Computed values

La3Ni2Ge7 in #65; r²SCAN; incompressibility 90 GPa
La2MgSn in #123; r²SCAN; incompressibility 46 GPa
Cu2IrO6 in #58; r²SCAN; incompressibility 116 GPa
TiMo7S16 in Cm; r²SCAN+D4; incompressibility 55 GPa
Pt3Pb2Se2 in #63; r²SCAN+rVV10; incompressibility 71 GPa
Zr4Sb3 in I-43d; r²SCAN; incompressibility 111 GPa
Ba2MgIn3 in #8; r²SCAN+rVV10; incompressibility 33 GPa
Sc2O3 in R-3c; r²SCAN; incompressibility 189 GPa [observed: Sc2O3 (Ia-3): bulk modulus 154 GPa]
TmRuGe in #62; r²SCAN; incompressibility 140 GPa
C15H8ClFO2 in #2; r²SCAN+rVV10; incompressibility 13 GPa
MgCo2Ge2 in #139; r²SCAN; incompressibility 127 GPa
La2ZnMnO6 in #12; r²SCAN+U; incompressibility 172 GPa
HgZnSSe in #160; PBEsol; incompressibility 62 GPa
Sc2Ge3 in #71; r²SCAN; incompressibility 88 GPa
Mg8RuIr2 in #71; r²SCAN; incompressibility 86 GPa
V3N2 in #167; r²SCAN; incompressibility 300 GPa
YRuP in #189; r²SCAN; incompressibility 154 GPa
SrLa4In5 in P4/mmm; r²SCAN; incompressibility 46 GPa
Ti9GeS16 in C2/m; r²SCAN; incompressibility 58 GPa
Cs2(C6HO4Cl2)2(C6H2O4Cl2)·6H2O in P-1; r²SCAN+rVV10; incompressibility 22 GPa
K3CuO2 in #136; r²SCAN+U; incompressibility 35 GPa
Ce2Ni5B4 in C2/m; r²SCAN; incompressibility 144 GPa
Mn2TaGa in #123; r²SCAN; incompressibility 137 GPa
Ag4InF7 in #2; r²SCAN; incompressibility 46 GPa
MgHg3Te4 in I-42m; r²SCAN+rVV10; incompressibility 42 GPa
AlSiTe in #166; r²SCAN+D4; incompressibility 31 GPa
Bi2NiO6 in #136; r²SCAN+rVV10; incompressibility 163 GPa
La3NiIr2Sn3 in #189; r²SCAN; incompressibility 102 GPa
RuAu3 in Cmmm; PET-MAD-S 1.6 (machine-learned potential); incompressibility 171 GPa
CdSbTe2Cl in #12; MACE-MPA-0 (machine-learned potential); incompressibility 15 GPa
Y6SiTe5 in #12; r²SCAN+rVV10; incompressibility 64 GPa
Sr6AgN in #12; PET-MAD-S 1.6 (machine-learned potential); incompressibility 17 GPa